Computed values

r2SCAN+rVV10 gives monoclinic lithium thallium lanthanum chloride LiTl$_2$LaCl$_6$ (P2$_1$/c) an electrons per atom (filled shells, Cl 3p) of 5.5 and a band centre from the valence band top (filled shells, Cl 3p) of -1.61 eV.
hybrid DFT (HSE06) gives monoclinic Mg$_2$Si$_5$N$_8$ (Cc) a calculated band gap of 4.69 eV.
DFT (r2SCAN) predicts that orthorhombic cobalt gallium germanide Co$_3$Ga$_2$Ge (Cmmm) has a mean on site force constant (Co) of 118 N/m, a mean on site force constant (Ga) of 150 N/m and a mean on site force constant (Ge) of 166 N/m.
DFT (r2SCAN) gives a self-localized electron in cubic lanthanum zirconate (La$_2$Zr$_2$O$_7$) (Fd$\bar{3}$m) (remark: the carrier may be free) a trapping energy of 0.85 eV, a level below conduction band of 2.16 eV, a distortion energy of 1.31 eV and a hopping barrier of 0.31 eV.
hybrid DFT (HSE06) gives orthorhombic MgAgAsO$_4$ (Cmcm) a lowest optical phonon at the zone centre (negative if imaginary) of 54.20 cm⁻¹.
DFT (r2SCAN) gives Pd12Au3Sn (P4/mmm) a mean Bader charge (Pd) of -0.04 e, a mean Bader charge (Au) of -0.16 e and a mean Bader charge (Sn) of 0.92 e.
DFT (r2SCAN) predicts that Ba2Ag (I4/mmm) has a volume of 43.7 Å³ per atom.
HSE06 + SOC predicts that Zn0.625Cd0.375Se/MgS0.875Te0.125 on Zn0.75Cd0.25Se(001) has an electron barrier from the first layer into the second of 0.918 eV, a hole barrier from the first layer into the second of 0.706 eV, a calculated first layer's gap of 1.84 eV and a calculated second layer's gap of 3.47 eV.
AM05 predicts that cubic Mn$_4$FeRu$_3$Ni$_4$Sn$_4$ (P$\bar{4}$3m) has a calculated band gap of 0.00 eV.
DFT (r2SCAN) gives 6H hexagonal perovskite Ba$_3$SrTa$_2$O$_9$ a strongest infrared line of 647 cm-1, a strongest infrared line's intensity of 3824 km/mol, a total infrared intensity of 12104 km/mol and a highest polar longitudinal frequency of 799 cm-1.
hybrid DFT (HSE06) predicts that monoclinic Si$_3$CSe$_8$ (C2) has a volume of 29.4 Å³ per atom.
r2SCAN+rVV10 gives a V$_2$C (010)/HfTe$_2$ (0001) junction a work of separation of 1.34 J/m², a shortest distance across of 2.66 Å and a contact potential of -1.13 eV.
r2SCAN+rVV10 gives rhombohedral FLiBe (Li$_2$BeF$_4$) (R$\bar{3}$) a shear modulus of 18 GPa and a Young's modulus of 49 GPa.
DFT (r2SCAN) gives orthorhombic Fe-Pt compound Fe$_2$Pt$_3$ (Fdd2) a states at the Fermi level of 0.65 per eV per atom.
DFT (r2SCAN) gives monoclinic magnesium niobium nitride Mg$_2$NbN$_3$ (C2/c) (evaluated at temperature T = 300 K) a lattice thermal conductivity of 20 W/(m K), an isotopically pure lattice thermal conductivity of 20 W/(m K), a lattice thermal conductivity in 100 nm grains of 9.9 W/(m K), a lattice thermal diffusivity of 8.2 mm²/s, an isochoric heat capacity of 2.43 MJ/(m³ K) and a heat capacity weighted anharmonic linewidth percent of frequency of 1.3.
MACE-MPA-0 (machine-learned potential) gives Ti4PtNiAl6 (Imm2) (+0.5% biaxial strain in the (001) plane) a volume of 15.3 Å³ per atom.